First-principles data

We ran r2SCAN on corundum-type Mg4Ta2O9 (P-3c1) and found that its ε(0) is 11.9. Experimentally, it has a static permittivity of 11.5 (corundum-type, ceramic, at microwave frequencies).
When Mg2Nb2O7 (P-1) is calculated with r2SCAN, the ε(0) is 13.5.
When B-type scandium oxide (C2/m) (under uniaxial strain of +1.5% in the [001] direction) is calculated with PBEsol, the ε(0) is 25.1. When unstrained Sc2O3 (phase not stated) is measured, the static permittivity is 14 (single crystal, 298 K, 50 Hz to 50 kHz).
When CaSnF6 (Fm-3m) is calculated with r2SCAN (remark: has imaginary modes), the ε(0) is 4.5.
When MgZn2SeO6 (C2/c) is calculated with r2SCAN, the ε(0) is 11.6.
When Na5Fe3Sb2O10 (P1) is calculated with r2SCAN+U, with HSE06's ε∞, the ε(0) is 14.4.
When CaSnV2O8 (C2/m) is calculated with r2SCAN, the ε(0) is 8.6.
When rubidium 2-thiobarbiturate (RbC4O2N2H3S) (C2/m) is calculated with r2SCAN, the ε(0) is 5.5.
When SnGeSi2O8 (Cmmm) is calculated with PBEsol, the ε(0) is 13.7.
We ran r2SCAN on hexagonal bismuth phosphate (P3_121) and found that its ε(0) is 20.8.
We ran r2SCAN+D4 on Si2CN4 (Aea2) (+1% equibiaxial strain in (001), other strain components zero) and found that its ε(0) is 6.3.
We ran PBEsol on Ag2SiSe3 (Cmc2_1) (remark: doubtful) and found that its ε(0) is 12.3.